Calculated properties

Q: What does PBEsol give for SrO (P63/mmc)?
A: The computed smallest direct gap is 2.609 eV.
As measured, SrO (NaCl type, Fm-3m) has a smallest direct gap of 5.79 eV (single crystal, 2 K, direct gap at X point).

Task: estimate the r2SCAN shifted to the HSE06 gap result for Ag2P3 (C2/m, monoclinic).
Answer: computed onset above band gap 0.60 eV, onset of direct absorption at 10 per μm 2.00 eV, direct absorption at 589 nm 13 per μm and efficiency of an ideal solar cell 0.5 μm thick by direct absorption 16.1 %

Task: estimate the r2SCAN+U result for Rb2Cu3NiF12 (C2, monoclinic).
Answer: mean Bader charge (Rb) 0.94 e, mean Bader charge (Cu) 1.67 e, mean Bader charge (Ni) 1.54 e and mean Bader charge (F) -0.70 e

Q: What does r2SCAN give for Sr2ZnAl4Si3 (P-4m2, tetragonal)?
A: The interband ε2 (0.5 eV) is 24, the interband ε2 (0.75 eV) is 30, the interband ε2 (1 eV) is 28, the interband ε2 (1.25 eV) is 21, the interband ε2 (1.5 eV) is 18 and the interband ε2 (2 eV) is 23.

Task: estimate the LDA result for Sr2ZrPdO6 (Fm-3m, cubic).
Answer: volume 13 Å³ per atom

Task: estimate the r2SCAN+rVV10 with HSE06 band edges result for a N atom occupying a S lattice site in barium trisulfide (P-421m, tetragonal) (Wyckoff position 4e at (0.18, 0.68, 0.48)).
Answer: emission width at 300 K (hole capture at charge -1) 0.42 eV

Task: estimate the HSE06 result for PtSnSe (Pca21, orthorhombic).
Answer: computed band gap 0.7 eV

Task: estimate the r2SCAN result for a Ga atom occupying a Hf lattice site neighboring a Ga atom occupying a Hf lattice site in HZO (Pc, monoclinic) (ordered alloy) (remark: some electrons of Ga_Hf–Ga_Hf(-4) may be the host's own; some electrons of Ga_Hf(-3) may be the host's own; the host may rearrange around Ga_Hf(-3)).
Answer: binding energy (positive if they attract) (Ga_Hf(-3) + Ga_Hf(-1) → Ga_Hf–Ga_Hf(-4)) 0.11 eV

Task: estimate the mTASK result for a free-standing 2D crystal of SrMg2I6 (C2/m, monoclinic) (number of layers: 1).
Answer: surface ionization energy 7.0 eV

Task: estimate the r2SCAN+rVV10 result for the 119Sn Mössbauer spectrum of AuSn6Se3S2 (C2/m, monoclinic).
Answer: mean isomer shift against CaSnO3 or SnO2 3.28 mm/s

Q: What does WC give for Mg substituting for Ge in alpha-GeTe (R3m) (1 in 16) (remark: doubtful: it includes the strain energy of another functional's geometry)?
A: The substitution energy is -1.3 eV.

Q: What does PBEsol with the coupling to phonons give for Ca3LaIn4 (R-3m)?
A: The Sommerfeld coefficient γ is 16.88 mJ/(mol K²).